DFT results

At the r2SCAN+rVV10 level, Cu3Au(111) on a Nb-terminated NbB2(0001) substrate shows a work of separation of 4.06 J m⁻², a min(W_sep, 2γ_metal) of 3.26 J m⁻², an equilibrium contact angle of 0 degrees and a metal–substrate distance of 2.20 Å.
At the r2SCAN meta-GGA level, the neutral As vacancy (site 2 of 7) in In3Al5PAs7 [Pm, no. 6] (supercell size: 32 atoms) shows an average outward breathing displacement of the defect's nearest neighbours of -0.133 Å and a max. displacement of host atoms of 0.799 Å.
At the r2SCAN meta-GGA level, Cu6TiNbS8 [P-4m2, no. 115] (remark: metallic, and in good metals electrons carry most of the heat) shows a Pugh ratio (K/G) of 1.68, a longitudinal elastic wave velocity (vl) of 4.33 km/s, a transverse sound velocity of 2.49 km/s, an average sound velocity of 2.77 km/s, a Debye temperature of 301 K and a theoretical minimum κL of 0.69 W m⁻¹ K⁻¹.
According to r2SCAN meta-GGA, Ti2RuO [P-6m2, no. 187] has a mass per unit volume of 7.16 g/cc, an energy relative to competing phases of 351 meV/atom, a cohesive energy per atom of 6.10 eV per atom and a density of states at the Fermi energy of 0.77 per eV per atom.
At the r2SCAN with HSE06 band edges level, the Ge vacancy in orthorhombic Cu2ZnGeS4 shows a number of unpaired electrons (q = +2) of 0.00, a number of unpaired electrons (q = +1) of 1, a number of unpaired electrons (q = 0) of 0.00, a number of unpaired electrons (q = -2) of 2 and a number of unpaired electrons (q = -3) of 1.
At the r2SCAN meta-GGA level, RbAg(HF2)2 [I222] shows an occupation n_2p per F atom of 5.7 and a centre of gravity of the occupied F 2p states with respect to the top of the valence band of -3.53 eV.
According to rSCAN, TaRu3RhAl3 [Amm2] (remark: doubtful: it includes the strain energy of another functional's geometry) has a formation energy per atom of -0.84 eV per atom.
According to r2SCAN meta-GGA, Ti4Ni2Pd3 [C2/m, no. 12] has a plasma frequency of 2.98 eV, a Fermi-surface rms average of vF of 2.32 ×10⁵ m/s, a resistivity–mean free path product (ρλ) of 14.7 ×10⁻¹⁶ Ω m², a plasma frequency along the direction where it is lowest of 2.56 eV, an ωp,max of 3.42 eV and a ρλ product along the best axis of 13.3 ×10⁻¹⁶ Ω m².
At the r2SCAN meta-GGA level, TiNbC2 [P4/mmm, no. 123] shows a Vzz at the Ti nucleus of -0.20 ×10²¹ V/m², a Ti quadrupolar asymmetry parameter ηQ of 0.00, a magnitude of the Ti quadrupole coupling constant of 1.20 MHz, a highest nuclear quadrupole resonance frequency of titanium of 0.257 MHz, a Vzz at the Nb nucleus of -1.18 ×10²¹ V/m² and a Nb quadrupolar asymmetry parameter ηQ of 0.00.
According to r2SCAN meta-GGA, TaNbSi3C5 [P3m1, no. 156] (pressurized to 3 GPa) has a relative change in volume ΔV/V0 of -1.398 %.
According to r2SCAN + spin-orbit coupling, In3GaN4 [Cm, no. 8] (remark: The undoped crystal's own electrons and holes change the coefficient by 10 μV/K or more up to 10¹⁹ per cm³ at 600 K and up to 10²⁰ at 900 K, and the second set's often at heavier doping and lower temperature too. Those values, of which some even have their sign reversed, hang on the gap, and on giving electrons and holes the same relaxation time. r2SCAN usually makes a gap too narrow. HSE06 gives these bands a gap of 1.02 eV) has an undoped electrical conductivity over relaxation time along the best-conducting direction at 300 K of 0.0033 ×10¹⁸ per Ω m s, an undoped electrical conductivity over relaxation time along the best-conducting direction at 600 K of 0.21 ×10¹⁸ per Ω m s, an undoped electrical conductivity over relaxation time along the best-conducting direction at 900 K of 0.97 ×10¹⁸ per Ω m s, a σ/τ (no doping, second principal direction, T = 300 K) of 0.0028 ×10¹⁸ per Ω m s, a σ/τ (no doping, second principal direction, T = 600 K) of 0.20 ×10¹⁸ per Ω m s and a σ/τ (no doping, second principal direction, T = 900 K) of 0.93 ×10¹⁸ per Ω m s.
At the r2SCAN meta-GGA level, LiEu2(CN2)Br3 [Fd-3m] shows a separation of the two highest valence bands in the VBM spin channel of 0.00 eV.
According to r2SCAN+rVV10, amorphous P10Se77S13 (remark: a learned potential made the glass; this method failed its lab check; its conductivities tend to be low) has a harmonic (Allen-Feldman) thermal conductivity at 100 K of 0.116 W m⁻¹ K⁻¹, a harmonic (Allen-Feldman) thermal conductivity at 150 K of 0.121 W m⁻¹ K⁻¹, a harmonic (Allen-Feldman) thermal conductivity at 200 K of 0.123 W m⁻¹ K⁻¹, a harmonic (Allen-Feldman) thermal conductivity at 250 K of 0.124 W m⁻¹ K⁻¹, a harmonic (Allen-Feldman) thermal conductivity at 400 K of 0.125 W m⁻¹ K⁻¹ and a harmonic (Allen-Feldman) thermal conductivity at 500 K of 0.126 W m⁻¹ K⁻¹.
At the r2SCAN meta-GGA level, orthorhombic MnCoSi [Pnma] shows a formation energy per atom of -0.46 eV per atom.
According to r2SCAN+rVV10, CsNbS4 [C2/c] has a convex hull distance ΔE_hull of 71 meV/atom, a cohesive energy per atom of 4.37 eV per atom and a mass per unit volume of 3.03 g/cc.
At the r2SCAN meta-GGA level, Ca5MgZn2 [I4/mcm, no. 140] shows a formation energy per atom of -0.15 eV per atom.